Simulation summary

| compound | symmetry | case | method | remark | work function [eV] |
|---|---|---|---|---|---|
| BaAuAgGe2 | I-4m2 | (100) surface, 6.9 Å film | DFT-HSE06 | - | 3.66 |
| Ga2 Ni1 Zr1 | I4mm, #107 | (110) surface plane, terminated by a half-occupied layer of Ni$_2$Ga$_4$ over Zr | DFT-r2SCAN | - | 4.34 |
| Be1 Fe4 Si1 V2 | P4/mmm, #123 | (113) surface plane, spin-paired calculation | DFT-r2SCAN | - | 4.46 |
| Sc2Cu2Zn3 | C2/m | (010) surface, ending in Sc2Cu2Zn3 over Sc2Cu2Zn3 | DFT-r2SCAN | - | 4.19 |
| K4 Sb2 Zn1 | R$\bar{3}$m, #166 | (10$\bar{1}$0) surface plane, t$_{film}$ = 6.9 Å | DFT-HSE06 | - | 2.93 |
| NbSe5 | Cmcm | sheet, 1 layer | BEEF-vdW | doubtful | 4.52 |
| Cu3 Ni1 | Cmmm, #65 | (010) surface plane, terminated by 2 Cu over NiCu | DFT-r2SCAN | - | 4.60 |
| Ba1 O3 Ta1 | Pm$\bar{3}$m, #221 | (110) surface plane | r²SCAN+rVV10 | - | 3.27 |
| Lu$_2$Mo$_4$Ga$_3$C$_3$ i-MAX phase | - | (310) surface plane | DFT-r2SCAN | - | 4.07 |
| ZrMoN2 | Pnma | (012) surface | DFT-r2SCAN | - | 3.84 |
| Al1 Os4 Zr3 | R$\bar{3}$m, #166 | (11$\bar{2}$0) surface plane | DFT-r2SCAN | - | 4.41 |
| Y3 Zn4 Zr1 | P4/mmm, #123 | (100) surface plane, terminated by 4 Zn over Y$_3$Zr | DFT-r2SCAN | - | 4.16 |
| Al1 Ge5 La5 Th1 | P2$_1$/m, #11 | (230) surface plane | DFT-PBEsol | - | 3.31 |
| Hf2AlC MAX phase | P63/mmc | (11-20) surface, 4.9 Å film | DFT-r2SCAN | - | 3.62 |
| Nb5Ga | Cmmm | (010) surface, ending in Nb over Nb and Nb | DFT-r2SCAN | - | 4.58 |
| hexagonal MgB$_2$ | - | (0001) surface plane | DFT-r2SCAN | - | 3.59 |
| Co1 Fe1 Ni4 Pt4 | P4mm, #99 | (110) surface plane, t$_{film}$ = 7.5 Å | DFT-r2SCAN | - | 5.08 |
| Ag1 In2 La1 | Cmcm, #63 | (001) surface plane, terminated by In over In | DFT-r2SCAN | - | 3.99 |
| Ba2 F5 | Ibam, #72 | (011) surface plane, terminated by a half-occupied layer of F over Ba | DFT-r2SCAN | - | 6.47 |
| Rh2 Sn2 Sr1 | I4/mmm, #139 | (100) surface plane, t$_{film}$ = 8.8 Å | PBEsol+SOC | - | 3.89 |
| Al1 Ga2 Rh4 Y1 | R$\bar{3}$m, #166 | (0001) surface plane, terminated by Rh over Ga | DFT-r2SCAN | - | 4.54 |
| La2Rh5B4 | Fmmm | (111) surface, ending in La over B | DFT-r2SCAN | - | 2.69 |
| As1 Cr1 O3 Sc1 Sr2 | P4/nmm, #129 | (001) surface plane, terminated by O over Sr | DFT-r2SCAN | - | 2.81 |
| Al2 Ir3 Li2 Ru3 Sn3 Ta5 | Imm2, #44 | (100) surface plane | DFT-r2SCAN | - | 4.27 |